Calculated properties

r²SCAN+U+rVV10 and HSE06 predicts that Fe(N2H5)2(SO4)2 (ferrous hydrazinium sulfate) [P-1] has a static dielectric constant κ of 6.0. GGA-PBEsol gives AgAlO2 (silver aluminium oxide) [Pna21] (remark: doubtful) a static dielectric constant κ of 9.8.